Computed values

compound  symmetry  theory  result
orthorhombic ScRh<sub>4</sub>Al<sub>3</sub>  Pmmm  MS-PBEl  unit-cell volume 112.8 Å³; number of formula units Z 1; volume per atom 14.09 Å³
cubic ScZrRuFe  F-43m  DFT (r2SCAN)  unit-cell volume (Z = 4) 257.1 Å³; volume per atom 16.07 Å³
Mg6AuAl3  P63mc  DFT (PBEsol)  unit-cell volume 408.2 Å³; number of formula units Z 2
ZrSnS4  P2/m  PET-MAD-S 1.6+D3(BJ) (machine-learned potential)  unit-cell volume (Z = 1) 138.0 Å³; volume per atom 23.00 Å³